First-principles data

When Ba4HIN2 (space group R-3m, rhombohedral) is calculated with r2SCAN+rVV10, the m_e* (∥ ab) is 0.68 m0 and the electron effective mass m_e* along the c direction is 1.0 m0. We ran revTPSS on Ge4SSeTe2 (space group Fmm2, orthorhombic) (remark: doubtful: it includes the strain energy of another functional's geometry) and found that its enthalpy of formation is -0.1 eV/atom. We ran r2SCAN + SOC on Br6GaRb2Y (space group P21/c, monoclinic) and found that its SOC-induced valence-band spin splitting is 0.00 meV, its valence-band spin-splitting constant is 0.00 eV Å, its spin-splitting energy ΔE (CB) is 0.00 meV and its spin-splitting strength α in the conduction band is 0.00 eV Å. When Sr3PdSb2 (space group Pnma) is calculated with HSE06, the calculated bandgap is 0.6 eV. We ran GW (G0W0 from r2SCAN) on C11H15CuCl2N2O2 (space group P1, triclinic) and found that its calculated E_g (direct) is 2.633 eV. When Mn3O16P4Ti (space group Pm, monoclinic) is calculated with r2SCAN+U, the magnetic moment per atom is 0.2 μ_B/atom. When Ag7SbTe6 (space group R3, rhombohedral) is calculated with HSE06, the calculated bandgap is 0.0 eV. When Au5Cu2Pt (space group Pbam, orthorhombic) is calculated with r2SCAN, the bulk resistivity times mean free path along the axis where the product is largest is 13.4 ×10⁻¹⁶ Ω m².